Computed values

- Ba$_4$SbPO (I4mm, #107), CB electrons: r2SCAN+SOC (remark: The undoped crystal's own electrons and holes change the coefficient by 10 μV/K or more up to 10¹⁸ per cm³ at 900 K, and the second set's often at heavier doping and lower temperature too. Those values hang on the gap, and on giving electrons and holes the same relaxation time. r2SCAN usually makes a gap too narrow. HSE06 gives these bands a gap of 1.07 eV) maximum S²σ/τ at room temperature 2.7 ×10¹⁰ W/(m K² s)
- La$_2$FeGa$_2$Ge$_4$ (I4/mmm, #139): r2SCAN meta-GGA bare plasma frequency ω$_{pl}$ 3.22 eV, rms Fermi velocity ⟨v_F²⟩^(1/2) 4.28 ×10⁵ m/s, ρλ 21.5 ×10⁻¹⁶ Ω m², ω$_p$,min 2.99 eV, maximum Drude plasma frequency 3.33 eV, resistivity–mean free path product along the best axis 20.2 ×10⁻¹⁶ Ω m²
- Hf$_6$Al$_2$N (Fm$\bar{3}$m, #225): r2SCAN meta-GGA absorption cross section per unit volume of a small sphere in water from 400 to 700 nm 15 μm²/μm³, absorption cross section per unit volume of a small sphere in water from 700 to 1350 nm 4.8 μm²/μm³
- CaNiSn (P4/nmm, #129): PBEsol+DMFT largest local d moment surviving at long times in the paramagnet 0.092 Bohr magnetons, max. instantaneous d moment 0.944 Bohr magnetons, mass enhancement m*/m 1.206
- Ba2(ClO2)4·7H2O (C2/c): r2SCAN+rVV10 Pugh's ductility index (B/G) 2.04, longitudinal sound velocity 4.23 km/s, sound velocity v$_T$ (shear mode) 2.30 km/s, average sound speed v$_{avg}$ 2.57 km/s, θ$_{Debye}$ 345 K, minimum lattice thermal conductivity κ$_{min}$ 1.0 W/(m·K)
- MgSiO3 post-perovskite (Cmcm): HSE06+BSE E$_B$ of the lowest-lying direct exciton 0.508 eV, lowest bright exciton energy 6.589 eV, 589 nm refractive index with excitonic contributions included 1.813; vs lab value: MgSiO3 (enstatite): refractive index 1.65 (approximate average index)
- Sr$_5$P$_4$ (Cmce, #64): r2SCAN+rVV10 mean vibrational wavenumber of the Sr sublattice 113 1/cm, mean vibrational wavenumber of the P sublattice 209 1/cm
- Ge3As2Sb (C2/m), +3% biaxial strain in the (001) plane: rev-vdW-DF2 calculated band-gap energy 0.00 eV
- ZnAlSbTe (R3m): Boltzmann equation in r2SCAN r2SCAN BTE coherent share of κ$_{lat}$ at room temperature 0.26 %, max/min LTC anisotropy at room temperature (DFT-r2SCAN + BTE) 1.12, lattice thermal conductivity along the least conductive direction at room temperature (BTE, r2SCAN) 14.38 W/(m·K), mean ratio of phonon line width to phonon frequency at room temperature (DFT-BTE, r2SCAN) 0.66 %, κ$_l$,avg at room temperature (r²SCAN) 15.53 W/(m·K)
- rhombohedral GeSb$_2$Te$_4$ (0001) with a tetragonal Bi$_2$O$_2$Se (103) overlayer: r2SCAN+rVV10 work per unit area to separate the interface into two free surfaces 0.38 J/m², shortest film–substrate distance 3.17 Å
- ScHf$_3$ (P6$_3$/mmc, #194): r2SCAN meta-GGA ε$_2$^inter(3 eV) 18, ε$_2$^inter(5 eV) 5.6
- ZrCu$_4$Si$_2$ (P4$_2$/mnm, #136): r2SCAN meta-GGA bare plasma frequency ω$_{pl}$ 4.03 eV, rms Fermi velocity ⟨v_F²⟩^(1/2) 5.15 ×10⁵ m/s, ρλ 16.9 ×10⁻¹⁶ Ω m², ω$_p$,min 3.98 eV, maximum Drude plasma frequency 4.13 eV, resistivity–mean free path product along the best axis 16.4 ×10⁻¹⁶ Ω m²
- ZrPdSi (Pnma, #62): DFT (PBEsol) average volume per atom 16.1 Å³ per atom
- Ag$_2$HgGeTeS$_3$ (Cm, #8): HSE06 hybrid DFT calculated band-gap energy 0.80 eV
- ordered Hg$_{0.5}$Cd$_{0.5}$Se (Cm, #8): r2SCAN meta-GGA electronic band gap at the r2SCAN level without SOC 0.21 eV
- Pd$_4$Si (P4/nmm, #129): r2SCAN meta-GGA (remark: doubtful: it includes the strain energy of another functional's geometry) formation energy -0.46 eV/atom
- ScCoRh$_2$C (P4/mmm, #123): r2SCAN meta-GGA real part ε$_1$ of the complex permittivity for 633 nm light 9.3, imaginary part of the dielectric function at 633 nm 24
- Cs$_2$TlF$_6$ (Fm$\bar{3}$m, #225): r2SCAN meta-GGA average spin moment per F atom including induced moments 0.14 Bohr magnetons
- YNi$_3$ (R$\bar{3}$m, #166): r2SCAN meta-GGA real part ε$_1$ of the complex permittivity for 633 nm light -6.4, imaginary part of the dielectric function at 633 nm 23
- V$_3$S$_2$ (I4/mmm, #139): r2SCAN+rVV10 D(E$_F$) 0.61 per eV per atom
- Ge$_3$Te$_4$ (C2/m, #12): DFT (PBEsol) lowest q = 0 optical phonon frequency ν$_{opt}$ (minus sign if imaginary) 53.63 1/cm
- ordered HfRhCuIn$_{0.5}$Al$_{0.5}$ (P$\bar{4}$m2, #115): r2SCAN meta-GGA D(E$_F$) 0.55 per eV per atom
- Ce2TaIr4Si3 (P-4m2), 193Ir Mössbauer spectrum: r2SCAN meta-GGA ⟨δ⟩ relative to Ir metal 0.84 mm/s
- Ta$_2$Pt$_3$S$_8$ (Pbam, #55): r2SCAN meta-GGA Pugh's ductility index (B/G) 1.37, longitudinal sound velocity 3.00 km/s, sound velocity v$_T$ (shear mode) 1.83 km/s, average sound speed v$_{avg}$ 2.02 km/s, θ$_{Debye}$ 219 K, minimum lattice thermal conductivity κ$_{min}$ 0.49 W/(m·K)
- Ti4AlSn (C2/m): r2SCAN meta-GGA D(E$_F$) 0.56 per eV per atom
- CaPd$_4$Bi$_2$ (P4$_2$/mnm, #136): r2SCAN meta-GGA calcium 3d density of states at the Fermi energy per eV per calcium atom 0.25, palladium 4d density of states at the Fermi energy per eV per palladium atom 0.29, bismuth 6s density of states at the Fermi energy per eV per bismuth atom 0.016, bismuth 6p density of states at the Fermi energy per eV per bismuth atom 0.52
- Ta$_2$Nb$_2$C$_3$ (C2/m, #12): r2SCAN meta-GGA formation energy -0.70 eV/atom
- Ca4ZnSi3 (Imm2): r2SCAN meta-GGA formation energy -0.53 eV/atom
- spinel zinc aluminum selenide: r2SCAN meta-GGA electron occupation of the 3d subshell per zinc atom 10, centre of gravity of the occupied Zn 3d states with respect to the top of the valence band -6.52 eV, electron occupation of the 3p subshell per aluminum atom 1.7, electron occupation of the 4p subshell per selenium atom 4.7, centre of gravity of the occupied Se 4p states with respect to the top of the valence band -2.41 eV
- KHBr$_2$ (C2/c, #15), lattice parameters set to KHI$_2$ values: HSE06+BSE E$_B$ of the lowest-lying direct exciton 1.515 eV, lowest bright exciton energy 4.211 eV, 589 nm refractive index with excitonic contributions included 1.762
- NaMnP (P4/nmm, #129): r2SCAN meta-GGA single-axis rms displacement u$_{rms}$ (Na, 298 K) 0.129 Å, single-axis rms displacement u$_{rms}$ (Mn, 298 K) 0.088 Å, single-axis rms displacement u$_{rms}$ (P, 298 K) 0.089 Å
- R-3c Al2O3(01-12) on R-3 ZnPdF6(01-12): r2SCAN+rVV10 work per unit area to separate the interface into two free surfaces 1.26 J/m², shortest film–substrate distance 1.78 Å, interface dipole barrier -1.86 eV